1. rhombohedral MgPt3(SO4)6 in #146: r2SCAN meta-GGA Cv(50 K) 99 J/(mol K), Cv(100 K) 235 J/(mol K), Cv(200 K) 418 J/(mol K), Cv(298 K) 541 J/(mol K), Cv(600 K) 724 J/(mol K), Cv(1000 K) 796 J/(mol K)
2. orthorhombic MnMoN2 in #57: r2SCAN meta-GGA Cv(50 K) 7.6 J/(mol K), Cv(100 K) 26.4 J/(mol K), Cv(200 K) 56.8 J/(mol K), Cv(298 K) 74.4 J/(mol K), Cv(600 K) 92.0 J/(mol K), Cv(1000 K) 96.8 J/(mol K)
3. Cu2MnGeS4 in I-42m: r2SCAN meta-GGA Cv(50 K) 52.0 J/(mol K), Cv(100 K) 105.6 J/(mol K), Cv(200 K) 161.6 J/(mol K), Cv(298 K) 180.0 J/(mol K), Cv(600 K) 194.4 J/(mol K), Cv(1000 K) 197.6 J/(mol K)
4. Sr4GeN4 in C2/c: r2SCAN meta-GGA Cv(50 K) 45.9 J/(mol K), Cv(100 K) 104.4 J/(mol K), Cv(200 K) 163.8 J/(mol K), Cv(298 K) 189.9 J/(mol K), Cv(600 K) 214.2 J/(mol K), Cv(1000 K) 220.5 J/(mol K)
5. cubic Li2PtGa in #216: r2SCAN meta-GGA Cv(50 K) 24.4 J/(mol K), Cv(100 K) 48.0 J/(mol K), Cv(200 K) 76.0 J/(mol K), Cv(298 K) 87.2 J/(mol K), Cv(600 K) 96.4 J/(mol K), Cv(1000 K) 98.4 J/(mol K)
6. tetragonal Gd5In3O in #140: r2SCAN meta-GGA Cv(50 K) 116.1 J/(mol K), Cv(100 K) 174.6 J/(mol K), Cv(200 K) 206.1 J/(mol K), Cv(298 K) 215.1 J/(mol K), Cv(600 K) 222.3 J/(mol K), Cv(1000 K) 223.2 J/(mol K)
7. orthorhombic PdPtS2 in #53: r2SCAN meta-GGA Cv(50 K) 22.8 J/(mol K), Cv(100 K) 46.4 J/(mol K), Cv(200 K) 75.6 J/(mol K), Cv(298 K) 87.2 J/(mol K), Cv(600 K) 96.4 J/(mol K), Cv(1000 K) 98.4 J/(mol K)
8. CrNb4S8 in P63/mmc: r2SCAN meta-GGA Cv(50 K) 34 J/(mol K), Cv(100 K) 121 J/(mol K), Cv(200 K) 237 J/(mol K), Cv(298 K) 280 J/(mol K), Cv(600 K) 312 J/(mol K), Cv(1000 K) 320 J/(mol K)
9. NASICON-type RbZr2(PO4)3: r2SCAN meta-GGA Cv(50 K) 63 J/(mol K), Cv(100 K) 139 J/(mol K), Cv(200 K) 239 J/(mol K), Cv(298 K) 301 J/(mol K), Cv(600 K) 391 J/(mol K), Cv(1000 K) 425 J/(mol K)
10. monoclinic Ca2FeNbO6 in #14: r2SCAN+U Cv(50 K) 22 J/(mol K), Cv(100 K) 78 J/(mol K), Cv(200 K) 159 J/(mol K), Cv(298 K) 197 J/(mol K), Cv(600 K) 234 J/(mol K), Cv(1000 K) 243 J/(mol K)
11. monoclinic Rb6H5Cl in #12: r2SCAN+rVV10 Cv(50 K) 121 J/(mol K), Cv(100 K) 161 J/(mol K), Cv(200 K) 209 J/(mol K), Cv(298 K) 244 J/(mol K), Cv(600 K) 282 J/(mol K), Cv(1000 K) 293 J/(mol K)
12. Fe(NH3)2C2O4 in C2/c: r2SCAN+U+rVV10 Cv(50 K) 38 J/(mol K), Cv(100 K) 87 J/(mol K), Cv(200 K) 148 J/(mol K), Cv(298 K) 186 J/(mol K), Cv(600 K) 253 J/(mol K), Cv(1000 K) 298 J/(mol K)
13. HgCd2Te3 in Cc: r2SCAN+rVV10 Cv(50 K) 84.0 J/(mol K), Cv(100 K) 124.8 J/(mol K), Cv(200 K) 142.2 J/(mol K), Cv(298 K) 146.4 J/(mol K), Cv(600 K) 148.8 J/(mol K), Cv(1000 K) 149.4 J/(mol K)
14. CsBF4 in Pnma: r2SCAN meta-GGA Cv(50 K) 52.2 J/(mol K), Cv(100 K) 71.4 J/(mol K), Cv(200 K) 93.6 J/(mol K), Cv(298 K) 109.2 J/(mol K), Cv(600 K) 133.2 J/(mol K), Cv(1000 K) 142.8 J/(mol K)
15. rhombohedral SrNi2(AsO4)2 in #148: r2SCAN+U Cv(50 K) 44 J/(mol K), Cv(100 K) 108 J/(mol K), Cv(200 K) 194 J/(mol K), Cv(298 K) 242 J/(mol K), Cv(600 K) 296 J/(mol K), Cv(1000 K) 313 J/(mol K)
16. ReBr3 in R-3m: r2SCAN+rVV10 Cv(50 K) 36.8 J/(mol K), Cv(100 K) 69.2 J/(mol K), Cv(200 K) 89.6 J/(mol K), Cv(298 K) 94.8 J/(mol K), Cv(600 K) 98.4 J/(mol K), Cv(1000 K) 99.2 J/(mol K)
17. tetragonal Ga2S3 in #109: r2SCAN+rVV10 Cv(50 K) 30.5 J/(mol K), Cv(100 K) 60.5 J/(mol K), Cv(200 K) 96.5 J/(mol K), Cv(298 K) 110.0 J/(mol K), Cv(600 K) 121.0 J/(mol K), Cv(1000 K) 123.5 J/(mol K); vs experiment: Ga2S3 (Cc): heat capacity 25 cal/(mol K) (298 K)
18. orthorhombic RbBaPO4 in #62: r2SCAN meta-GGA Cv(50 K) 39.9 J/(mol K), Cv(100 K) 77.0 J/(mol K), Cv(200 K) 109.2 J/(mol K), Cv(298 K) 128.8 J/(mol K), Cv(600 K) 156.8 J/(mol K), Cv(1000 K) 167.3 J/(mol K)
19. Ag(AsF6)2 in P-1: r2SCAN+rVV10 Cv(50 K) 72 J/(mol K), Cv(100 K) 138 J/(mol K), Cv(200 K) 237 J/(mol K), Cv(298 K) 291 J/(mol K), Cv(600 K) 348 J/(mol K), Cv(1000 K) 364 J/(mol K)
20. monoclinic YCrOTe2 in #12: r2SCAN meta-GGA Cv(50 K) 40.0 J/(mol K), Cv(100 K) 75.5 J/(mol K), Cv(200 K) 104.5 J/(mol K), Cv(298 K) 114.0 J/(mol K), Cv(600 K) 122.0 J/(mol K), Cv(1000 K) 123.5 J/(mol K)
21. cubic Y3Al5S12 in #230: r2SCAN meta-GGA Cv(50 K) 76 J/(mol K), Cv(100 K) 220 J/(mol K), Cv(200 K) 378 J/(mol K), Cv(298 K) 436 J/(mol K), Cv(600 K) 482 J/(mol K), Cv(1000 K) 492 J/(mol K)
22. orthorhombic CdZnO2 in #33: r2SCAN meta-GGA Cv(50 K) 22.0 J/(mol K), Cv(100 K) 41.6 J/(mol K), Cv(200 K) 68.8 J/(mol K), Cv(298 K) 82.4 J/(mol K), Cv(600 K) 94.8 J/(mol K), Cv(1000 K) 98.0 J/(mol K)
23. tetragonal LaPdGa6 in #123: r2SCAN meta-GGA Cv(50 K) 74.4 J/(mol K), Cv(100 K) 143.2 J/(mol K), Cv(200 K) 181.6 J/(mol K), Cv(298 K) 191.2 J/(mol K), Cv(600 K) 197.6 J/(mol K), Cv(1000 K) 198.4 J/(mol K)
24. rhombohedral HfP2Se6 in #146: r2SCAN+rVV10 Cv(50 K) 78.3 J/(mol K), Cv(100 K) 137.7 J/(mol K), Cv(200 K) 185.4 J/(mol K), Cv(298 K) 203.4 J/(mol K), Cv(600 K) 218.7 J/(mol K), Cv(1000 K) 222.3 J/(mol K)
25. trigonal SnSb4Se7 in #164: r2SCAN+rVV10 Cv(50 K) 157 J/(mol K), Cv(100 K) 246 J/(mol K), Cv(200 K) 284 J/(mol K), Cv(298 K) 293 J/(mol K), Cv(600 K) 298 J/(mol K), Cv(1000 K) 299 J/(mol K)
26. monoclinic Na2LiIrO4 in #10: r2SCAN meta-GGA Cv(50 K) 16.8 J/(mol K), Cv(100 K) 58.4 J/(mol K), Cv(200 K) 124.0 J/(mol K), Cv(298 K) 156.0 J/(mol K), Cv(600 K) 186.4 J/(mol K), Cv(1000 K) 194.4 J/(mol K)
27. rhombohedral SrMo6S8 in #148: r2SCAN meta-GGA Cv(50 K) 69 J/(mol K), Cv(100 K) 176 J/(mol K), Cv(200 K) 294 J/(mol K), Cv(298 K) 333 J/(mol K), Cv(600 K) 363 J/(mol K), Cv(1000 K) 370 J/(mol K)
28. triclinic MnTaO4 in #2: r2SCAN+U Cv(50 K) 13.2 J/(mol K), Cv(100 K) 40.8 J/(mol K), Cv(200 K) 86.4 J/(mol K), Cv(298 K) 111.0 J/(mol K), Cv(600 K) 137.4 J/(mol K), Cv(1000 K) 145.2 J/(mol K)
29. orthorhombic NaGe2N3 in #36: r2SCAN meta-GGA Cv(50 K) 10.8 J/(mol K), Cv(100 K) 41.4 J/(mol K), Cv(200 K) 82.8 J/(mol K), Cv(298 K) 106.2 J/(mol K), Cv(600 K) 134.4 J/(mol K), Cv(1000 K) 144.0 J/(mol K)
30. monoclinic ZrV2Se4 in #8: r2SCAN meta-GGA Cv(50 K) 45.5 J/(mol K), Cv(100 K) 109.9 J/(mol K), Cv(200 K) 153.3 J/(mol K), Cv(298 K) 164.5 J/(mol K), Cv(600 K) 172.2 J/(mol K), Cv(1000 K) 173.6 J/(mol K)
31. tetragonal Hf7ZrO16 in #119: r2SCAN meta-GGA Cv(50 K) 86 J/(mol K), Cv(100 K) 199 J/(mol K), Cv(200 K) 360 J/(mol K), Cv(298 K) 454 J/(mol K), Cv(600 K) 552 J/(mol K), Cv(1000 K) 581 J/(mol K)
32. orthorhombic Rh2O3 in #60: r2SCAN meta-GGA Cv(50 K) 6.5 J/(mol K), Cv(100 K) 26.5 J/(mol K), Cv(200 K) 64.5 J/(mol K), Cv(298 K) 88.5 J/(mol K), Cv(600 K) 113.5 J/(mol K), Cv(1000 K) 120.5 J/(mol K); vs experiment: Rh2O3 (phase not stated): heat capacity 103.8 J/(mol K) (298 K)